Computed values

Tb2Ni3Si5 (#72)
functional: GGA-PBE
volume of the unit cell: 604.8 Å³
number of atoms in the cell: 40

SiSn (P3m1)
functional: GGA-PBEsol
volume of the unit cell: 161.3 Å³
number of formula units Z: 3

ZrHfSi2Bi2 (P4mm)
functional: r²SCAN
volume of the unit cell: 128.1 Å³
number of formula units Z: 1
volume per atom: 21.35 Å³

In2Ga2SeTe3 (#42)
functional: LAK
volume of the unit cell: 1063 Å³
number of atoms in the cell: 32

InGa (#123)
functional: LDA
volume of the unit cell (2 atoms): 41.68 Å³

CdInBiTe (#160)
functional: SevenNet-0+D3(BJ) (machine-learned potential)
volume of the unit cell (hexagonal axes): 440.4 Å³
number of formula units Z: 3

ZrTiSiGe (#47)
functional: PET-OMat-S (machine-learned potential)
volume of the unit cell (4 atoms): 68.79 Å³

Cs2TlMoCl6 (#225)
functional: r2SCAN+U+rVV10
volume of the unit cell (Z = 4): 1287 Å³

TiAg2Al (Fm-3m)
functional: LDA
volume of the unit cell: 250.0 Å³
number of formula units Z: 4

Zn4ZrP2As2 (P4/mmm)
functional: MACE-MPA-0 (machine-learned potential)
volume of the unit cell: 182.2 Å³
number of formula units Z: 1
volume per atom: 20.25 Å³

terbium indate (#185)
functional: HSE06+D3
volume of the unit cell (30 atoms): 413.4 Å³

Al3InSe4 (#221)
functional: MACE-MPA-0 (machine-learned potential)
volume of the unit cell: 176.1 Å³
number of formula units Z: 1